DFT results

We ran r²SCAN+rVV10 on NbWS2Te2 (space group P3m1) and found that its energy of formation is -0.66 eV per atom.